Computed values

1. Ga3Rh2La3 (C2/m, monoclinic): r2SCAN hull distance 48 meV atom⁻¹, E_coh 4.70 eV per atom, total density of states (TDOS) at E_F 0.47 per eV per atom, γ_bare 8.88 mJ/(mol K²), ρ 7.31 g/cc
2. CoAgF5 (C2/c, monoclinic): r2SCAN+U vibrational entropy at 50 K 18.9 J/(mol K), vibrational entropy at 100 K 58.1 J/(mol K), vibrational entropy at 200 K 130.2 J/(mol K), vibrational entropy at 298 K 186.2 J/(mol K), vibrational entropy at 600 K 297.5 J/(mol K), vibrational entropy at 1000 K 384.3 J/(mol K)
3. Ru3FeV2 (P4/mmm, tetragonal): r2SCAN hull distance 3 meV atom⁻¹, E_coh 5.74 eV per atom, total density of states (TDOS) at E_F 0.77 per eV per atom, γ_bare 10.92 mJ/(mol K²), ρ 9.57 g/cc
4. LaBiPuO2 (I4mm): r2SCAN hull distance 7 meV atom⁻¹, E_coh 5.78 eV per atom, total density of states (TDOS) at E_F 0.25 per eV per atom, γ_bare 2.95 mJ/(mol K²), ρ 9.26 g/cc, E_form (SOC) -2.760 eV per atom
5. Ni2MnW (I4/mmm, tetragonal): r2SCAN hull distance 180 meV atom⁻¹, E_coh 5.12 eV per atom, total density of states (TDOS) at E_F 0.56 per eV per atom, γ_bare 5.28 mJ/(mol K²), ρ 12.2 g/cc, E_form (SOC) 0.012 eV per atom
6. SnCu4P10 (R3m, rhombohedral): r2SCAN vibrational entropy at 50 K 38 J/(mol K), vibrational entropy at 100 K 117 J/(mol K), vibrational entropy at 200 K 266 J/(mol K), vibrational entropy at 298 K 384 J/(mol K), vibrational entropy at 600 K 622 J/(mol K), vibrational entropy at 1000 K 808 J/(mol K)
7. PrLiGe2 (Pnma, orthorhombic): r2SCAN hull distance 0.0 meV atom⁻¹, total density of states (TDOS) at E_F 0.27 per eV per atom, γ_bare 2.52 mJ/(mol K²), ρ 5.79 g/cc
8. GaCo2Ge (Fm-3m, cubic), on the lattice of Co2AlGe: PBEsol+DMFT γ 25.488 mJ/(mol K²)
9. Cu4WO5 (Cm): PET-MAD, harmonic, at constant volume, on a structure that the potential relaxed and DFT didn't harmonic phonon heat capacity at 298 K calculated with a machine-learned potential 196 J/(mol K)
10. TaWMoP3 (Cm): PBEsol+DMFT γ 7.716 mJ/(mol K²)
11. CoFeSi (Pnma, orthorhombic), at 10 GPa: PBEsol+DMFT γ 15.315 mJ/(mol K²)
12. Al3FeZrY (R3m, rhombohedral): PBEsol+DMFT γ 29.130 mJ/(mol K²)
13. NiCo3SiGe (Pmn2_1, orthorhombic): PBEsol+DMFT γ 28.482 mJ/(mol K²)
14. ZnPdLa2As2O2 (P-4m2, tetragonal), +0.8% uniaxial strain along [100]: PBEsol+DMFT γ 10.000 mJ/(mol K²)
15. Zn2Ge2AsP3 (C2, monoclinic): r2SCAN heat capacity at constant volume (50 K) 42.4 J/(mol K), heat capacity at constant volume (100 K) 96.8 J/(mol K), heat capacity at constant volume (200 K) 156.0 J/(mol K), heat capacity at constant volume (298 K) 177.6 J/(mol K), heat capacity at constant volume (600 K) 193.6 J/(mol K), heat capacity at constant volume (1000 K) 197.6 J/(mol K)
16. Ga8Rh2Co3 (Cmmm, orthorhombic): r2SCAN hull distance 65 meV atom⁻¹, E_coh 3.99 eV per atom, total density of states (TDOS) at E_F 0.40 per eV per atom, γ_bare 12.2 mJ/(mol K²), ρ 8.29 g/cc